Computed values

| formula | space group | theory | adsorption energy of CO by HSE06+D4 [eV] |
|---|---|---|---|
| Pr2ThS5(001) slab | Pnma, orthorhombic | the study of adsorption in HSE06+D4 (starting from r²SCAN+rVV10's structures) | -0.50 |